When C14H6Ag2N2NiO10 in #2 is calculated with r2SCAN+rVV10, the incompressibility is 29 GPa.
When Li8GeO6 in #185 is calculated with r2SCAN meta-GGA, the incompressibility is 81 GPa.